Calculated properties

[revPBE] B1 InN: volume of the unit cell = 108.0 Å³, number of atoms in the cell = 8, volume per atom = 13.50 Å³
[TM] 211 MAX phase Nb2AlC: unit cell volume = 115.1 Å³, number of atoms in the cell = 8
[PBEsol] TbNi2P2 (space group I4/mmm): volume of the unit cell (10 atoms) = 135.8 Å³, volume per atom = 13.58 Å³
[r2SCAN] V2O5 (space group C2/m): volume of the unit cell = 178.5 Å³, number of atoms in the cell = 14
[AM05] Pb7O4(BO3)Br3 (space group C2/c): unit cell volume = 3182 Å³, number of formula units Z = 8, volume per atom = 22.10 Å³
[B3LYP+SOC] CdIn2GeSbAs3 (space group Cm): unit cell volume (16 atoms) = 478.5 Å³
[rev-vdW-DF2] NaFeO2 (space group Pna2_1): unit cell volume = 216.0 Å³, number of formula units Z = 4
[r2SCAN] La3Ag2NiSn3 (space group P-62m): unit cell volume = 223.8 Å³, number of formula units Z = 1
[PET-OMAD-S (machine-learned potential)] Ti2TaW5 (space group C2/m): volume of the unit cell = 253.1 Å³, number of atoms in the cell = 16
[PBEsol] ThTeF2 (space group Pmmn): unit cell volume = 151.6 Å³, number of atoms in the cell = 8
[PBEsol] MoAu3 (space group Pmmn): unit cell volume = 132.3 Å³, number of atoms in the cell = 8
[PBE] SnGe (space group P63/mmc): unit cell volume = 99.93 Å³, number of atoms in the cell = 4, volume per atom = 24.98 Å³
[LDA] Sc3TiN4 (space group Pm-3m): cell volume = 83.01 Å³, number of formula units Z = 1, volume per atom = 10.38 Å³
[r2SCAN] MgIrNiGa (space group F-43m): cell volume V (Z = 4) = 214.9 Å³
[r2SCAN] Nb2V3Fe (space group R-3m): unit cell volume (hexagonal axes, Z = 3) = 262.8 Å³, volume per atom = 14.60 Å³
[r2SCAN] RbBiClF6 (space group P-1): unit-cell volume (36 atoms) = 666.0 Å³
[MACE-MPA-0 (machine-learned potential)] Be3Mg (space group P-6m2): unit-cell volume = 45.03 Å³, number of atoms in the cell = 4
[MACE-MPA-0 (machine-learned potential)] NiZrGeAs (space group P4/nmm): cell volume V (Z = 2) = 130.3 Å³
[r2SCAN] Cd3N2 (space group C2/m): cell volume V = 454.1 Å³, number of formula units Z = 6, volume per atom = 15.14 Å³
[r2SCAN+U] Tl2Ba2Ca3Cu4O12 (space group I4/mmm): unit cell volume (46 atoms) = 632.5 Å³
[r2SCAN+U] BaMgNiF6 (space group P-31c): conventional cell volume (Z = 2) = 271.1 Å³, volume per atom = 15.06 Å³
[MACE-MPA-0 (machine-learned potential)] Hf3SnGe2Si2O16 (space group P1): conventional cell volume = 491.5 Å³, number of formula units Z = 1, volume per atom = 20.48 Å³
[PBEsol] BaCo2F6 (space group P-31m): cell volume V (9 atoms) = 137.4 Å³, volume per atom = 15.26 Å³
[rVV10] PtBr3I (space group C2/m): cell volume V (Z = 4) = 574.4 Å³
[r2SCAN] Sc11Ga20TcO48 (space group P1): unit cell volume (Z = 1) = 856.0 Å³, volume per atom = 10.70 Å³
[PBEsol] ErAl2 (space group P6/mmm): cell volume V (Z = 1) = 60.74 Å³, volume per atom = 20.25 Å³
[r2SCAN] ZrWS4 (space group Pc): unit cell volume (12 atoms) = 231.8 Å³
[r2SCAN] Sc11Mg9Pt4 (space group Cmmm): conventional cell volume = 1032 Å³, number of formula units Z = 2
[PET-OMat-S (machine-learned potential)] CoNiSi4 (space group R-3m): unit-cell volume (hexagonal axes) = 233.2 Å³, number of atoms in the cell = 18, volume per atom = 12.95 Å³
[CHGNet 0.3.0 (machine-learned potential)] diamond cubic Si (space group Fd-3m): volume of the unit cell (8 atoms) = 162.9 Å³
[PBE+U] CsGeVO4 (space group Pnma): unit-cell volume = 555.8 Å³, number of formula units Z = 4
[r2SCAN] ZnThN2 (space group P6_3/mmc): cell volume V = 146.0 Å³, number of atoms in the cell = 8, volume per atom = 18.25 Å³